Computed values

Ba2O6ScV (No. 225)
functional: DFT-r2SCAN
volume per atom: 13.0 A^3/atom

2H-SSeW (No. 186)
functional: DFT-r2SCAN
r2SCAN-calculated ε_inf: 10.54

Al7P3Sb4 (No. 160), keeping the Ga7P3Sb4 lattice
functional: DFT-PBEsol
calculated direct band gap: 0.389 eV

H2MgO4Si (No. 6)
functional: r²SCAN+rVV10
calculated lowest direct bandgap: 5.94 eV